According to r²SCAN, Ba4AuSn (C2/c, No. 15) has a volume per atom of 45 Å^3/atom.

At the r²SCAN level, Zr2Ni4Al3 (Cmce) shows a reflectance at a wavelength of 450 nm of 49 %, a reflectance at a wavelength of 550 nm of 54 %, a reflectance at a wavelength of 633 nm of 58 % and a reflectance at a wavelength of 650 nm of 58 %.

According to r²SCAN+rVV10 with HSE06 band edges, monolayer MoSSe (Se side down) on Al(100) (remark: this method failed a lab check: a barrier's change between two contacts, against spectra) has a φBn of 0.835 eV and a φBp of 1.113 eV.

According to r²SCAN, CuS2O7 (P-1, No. 2) has a magnetization M of 0.0 μB/atom.

According to r²SCAN, NaTi4Ta5C8Sb2 (R-3m, No. 166) has an E_f of -0.8 eV/atom.

At the r²SCAN level, Zr2PdPt (Pmn21, No. 31) shows an imaginary dielectric function ε2 (interband only) at 0.5 eV of 62, an imaginary dielectric function ε2 (interband only) at 0.75 eV of 42, an imaginary dielectric function ε2 (interband only) at 1 eV of 31, an imaginary dielectric function ε2 (interband only) at 1.25 eV of 29, an imaginary dielectric function ε2 (interband only) at 1.5 eV of 25 and an imaginary dielectric function ε2 (interband only) at 2 eV of 20.

According to r²SCAN+rVV10, KIn4I5 (I4/m) has a CBM effective mass of 0.37 m0.

At the r²SCAN+rVV10 level, KLaSnSe4 (P21, No. 4) shows an electric field gradient (EFG) Vzz at potassium nuclei of 0.64 ×10²¹ V/m², an asymmetry parameter of the electric field gradient at K of 0.24, a K quadrupolar coupling constant CQ (absolute value) of 0.928 MHz, a highest K NQR frequency of 0.468 MHz, an electric field gradient (EFG) Vzz at lanthanum nuclei of -6.29 ×10²¹ V/m² and an asymmetry parameter of the electric field gradient at La of 0.26.

At the HSE06+SOC level, negative charge carriers (e⁻) in MoSeS (P-6m2, No. 187) shows a S at carrier concentration 1e+18 cm⁻³ and T = 600 K of -582 μV/K, a S at carrier concentration 1e+19 cm⁻³ and T = 600 K of -384 μV/K, a S at carrier concentration 1e+20 cm⁻³ and T = 600 K of -188 μV/K and a S at carrier concentration 1e+21 cm⁻³ and T = 600 K of -44 μV/K.

According to HSE06, SrMgSi(1 0 1) (Pnma, No. 62) (SrSi-terminated, with Sr beneath, from the bulk band edges) has a surface ionisation energy of 2.5 eV.

At the r²SCAN+rVV10 level, AgBiAuTe3 (P21/m, No. 11) shows an average partial charge on silver by Bader partitioning of 0.19 e, an average partial charge on bismuth by Bader partitioning of 0.72 e, an average partial charge on gold by Bader partitioning of -0.24 e and an average partial charge on tellurium by Bader partitioning of -0.22 e.

At the r²SCAN+rVV10 level, Tl2CeCl6 (P21/c, No. 14) shows a volume per atom of 30 Å^3/atom.